Calculated properties

Task: estimate the r2SCAN result for Cr2 Mg1 Pd8 (C2/m, #12).
Answer: absolute value of the nuclear quadrupole coupling constant of chromium 4.71 MHz and highest Cr NQR frequency 2.49 MHz

Task: estimate the r2SCAN result for In5 Pt2 Sc4 (P2/m, #10).
Answer: Re εr at 633 nm wavelength -4.2 and imaginary part of the dielectric function at 633 nm 17

Task: estimate the r2SCAN result for O2 S1 Tb2 (P-3m1, #164).
Answer: average Tb vibrational frequency ωav 141 cm⁻¹, average O vibrational frequency ωav 419 cm⁻¹ and average S vibrational frequency ωav 244 cm⁻¹

Q: What does r2SCAN+SOC give for Pt1 Sn2 Ti6 (P-62m, #189)?
A: The density of states within about 0.2 eV of the Fermi energy is 0.878 states/eV per atom.

Task: estimate the r2SCAN+rVV10 result for Fm-3m Ag(100) on Cmcm Nb2B3(010).
Answer: work of separation (WoS) 2.56 J m⁻², closest atomic contact across the interface 2.74 Å and work function of Ag minus that of Nb2B3 0.19 eV

Q: What does r2SCAN give for La2 Si2 Y1 (P4/mbm, #127)?
A: The imaginary part of the interband dielectric function at 0.5 eV is 24, the imaginary part of the interband dielectric function at 0.75 eV is 26, the imaginary part of the interband dielectric function at 1 eV is 25, the imaginary part of the interband dielectric function at 1.25 eV is 25, the imaginary part of the interband dielectric function at 1.5 eV is 25 and the imaginary part of the interband dielectric function at 2 eV is 20.

Task: estimate the r2SCAN result for Co2 Fe15 Sm2 (Cm, #8).
Answer: shear modulus 60 GPa and E-modulus 157 GPa

Q: What does r2SCAN give for Ca5 Mg3 (P4/mmm, #123)?
A: The intensity reflection coefficient at 450 nm is 52 %, the intensity reflection coefficient at 550 nm is 59 %, the intensity reflection coefficient at 633 nm is 74 % and the intensity reflection coefficient at 650 nm is 77 %.

Q: What does r2SCAN+rVV10 give for Ag1 Ba2 Sb2 (C2/m, #12)?
A: The principal EFG component Vzz at the Ag site is 15.4 ×10²¹ V/m² and the electric field gradient asymmetry η at the silver nucleus is 0.29.

Q: What does r2SCAN+rVV10 give for C12H9ClMnN8 (P-1, #2)?
A: The 1s orbital population per H atom (occupied states) is 0.6, the DOS-weighted average of E − E_VBM over occupied H 1s states is -6.95 eV, the 3p orbital population per Cl atom (occupied states) is 5.0 and the DOS-weighted average of E − E_VBM over occupied Cl 3p states is -4.55 eV.

Task: estimate the r2SCAN+rVV10 shifted to the HSE06 gap result for As4 Nb1 Rb7 (Pmn21, #31).
Answer: theoretical absorption edge offset above Eg 0.21 eV, threshold energy for direct absorption of 10 per micrometer 1.95 eV, direct-transition absorption coefficient α(589 nm) 11 per μm and ideal PCE at 0.5 μm absorber thickness (direct transitions only) 24.1 %

Q: What does r2SCAN give for F6 Hf1 K2 (C2/c, #15) (at a temperature of 300 K)?
A: The median mean free path of heat carriers is 4.0 nm, the median vg (heat carriers) is 2.0 km/s and the median phonon scattering time for heat-carrying modes is 2.1 ps.

Task: estimate the r2SCAN result for TiMnRu2 (P4/mmm).
Answer: N(EF) 0.46 per eV per atom

Q: What does r2SCAN give for Ti2AlC on GaN(000-1)?
A: The γ_int is -1.14 J m⁻².

Task: estimate the r2SCAN+U result for O8 W3 (Pbam, #55).
Answer: vibrational free energy F_vib at T = 50 K 72 meV atom⁻¹, vibrational free energy F_vib at T = 100 K 70 meV atom⁻¹, vibrational free energy F_vib at T = 200 K 62 meV atom⁻¹, vibrational free energy F_vib at T = 298 K 47 meV atom⁻¹, vibrational free energy F_vib at T = 600 K -34 meV atom⁻¹ and vibrational free energy F_vib at T = 1000 K -197 meV atom⁻¹

Q: What does r2SCAN give for Au1 La2 Pt1 Zn4 (Amm2, #38) (remark: metallic, and in good metals electrons carry most of the heat)?
A: The electronic heat conductivity λe at 300 K by the Wiedemann–Franz–Lorenz law is 15 W/m·K, the bulk/shear modulus ratio is 3.11, the longitudinal speed of sound is 3.55 km/s, the transverse sound velocity is 1.68 km/s, the Debye velocity is 1.89 km/s, the θD is 207 K and the glass limit of κ_lat is 0.52 W/m·K.

Q: What does MACE-MPA-0 (machine-learned potential) give for K2YO6I (Fm-3m) (+3% biaxial strain in the (001) plane, other dimensions held)?
A: The lowest zone-centre optic mode frequency (negative when imaginary) is 104.8 cm⁻¹.

Q: What does r2SCAN give for LaHfRh (P4/nmm)?
A: The shear modulus is 20.7 GPa, the E-modulus is 57.7 GPa, the Poisson's ratio is 0.39, the theoretical density is 9.58 g/cm^3, the B is 90.5 GPa and the AU is 1.4.

Q: What does r2SCAN shifted to the HSE06 gap give for Cd1 O12 Pu3 Rb2 (P1, #1)?
A: The index of refraction at 589 nm along a principal axis tilted 35° from b is 2.13, the refractive index (589 nm, 53° from c) is 2.21 and the refractive index at 589 nm in a direction 52° from the a axis is 2.42.

Task: estimate the r2SCAN+rVV10 result for Ba2 Bi2 Ca2 Se1 (I4/mmm, #139).
Answer: principal EFG component Vzz at the Ba site -8.55 ×10²¹ V/m², electric field gradient asymmetry η at the barium nucleus 0.00, absolute value of the nuclear quadrupole coupling constant of barium 48.8 MHz, highest Ba NQR frequency 24.4 MHz, principal EFG component Vzz at the Ca site -4.90 ×10²¹ V/m² and electric field gradient asymmetry η at the calcium nucleus 0.14

Q: What does PET-MAD give for rocksalt YSb (Fm-3m, #225) (temperature: 800)?
A: The CTE anisotropy Δα (max − min over a, b and c) between 300 K and 800 K, from MD using a universal MLIP is 0.0 ×10⁻⁶ K⁻¹.

Task: estimate the BEEF-vdW result for Ag4 O3 (I41/amd, #141).
Answer: density of states within about 0.4 eV of the Fermi energy 0.442 states/eV per atom

Task: estimate the r2SCAN result for Be3 Ru4 Si1 (P4/mmm, #123).
Answer: magnetization M 0.00 Bohr magnetons per atom

Task: estimate the r2SCAN+rVV10 result for F-43m BeTe(110) on P-4m2 AlInAs2(100) [zincblende (110)], fit 2.
Answer: interfacial separation energy per unit area 1.45 J m⁻², minimum atom–atom separation across the interface 2.23 Å and interface dipole Δ -0.10 eV

Task: estimate the r2SCAN result for Te8 Ti5 (C2/m, #12).
Answer: magnetization M 0.00 Bohr magnetons per atom

Q: What does HSE06 give for Al3 In1 Se4 (Pm-3m, #221) (uniaxially strained by +0.8% along [110])?
A: The strain energy Es is 0.184 meV atom⁻¹ and the uniaxial normal stress (compression negative) is 0.442 GPa.

Task: estimate the r2SCAN result for K2LiInF6 (Fm-3m).
Answer: magnetization M 0.00 Bohr magnetons per atom

Task: estimate the r2SCAN result for Ga2 Mg1 O6 Te1 (C2/c, #15).
Answer: elastic stiffness constant C46 5.3 GPa

Task: estimate the r2SCAN result for Cu1 Lu1 Pb1 S3 (Cmcm, #63).
Answer: 3d orbital population per Cu atom (occupied states) 9.7, DOS-weighted average of E − E_VBM over occupied Cu 3d states -1.92 eV, 3p orbital population per S atom (occupied states) 4.8 and DOS-weighted average of E − E_VBM over occupied S 3p states -3.00 eV

Q: What does r2SCAN+rVV10 give for Ba1 Mn1 P1 Zn1 (P4/nmm, #129)?
A: The absolute value of the nuclear quadrupole coupling constant of manganese is 12.6 MHz, the highest Mn NQR frequency is 3.77 MHz, the principal EFG component Vzz at the Zn site is 1.48 ×10²¹ V/m², the electric field gradient asymmetry η at the zinc nucleus is 0.00, the absolute value of the nuclear quadrupole coupling constant of zinc is 4.35 MHz and the highest Zn NQR frequency is 1.31 MHz.

Q: What does r2SCAN give for Mg1 Na2 Se4 Zr1 (P2/m, #10)?
A: The effective electron mass in the b direction is 0.25 m_e, the conduction-band effective mass along the [101] axis is 0.95 m_e and the effective mass of electrons at an angle of 3° to [10−1] is 11 m_e.

Q: What does r2SCAN give for Co4Si (I4/m) (-1% uniaxial strain along [001])?
A: The avg. transverse strain εT is 0.363 %.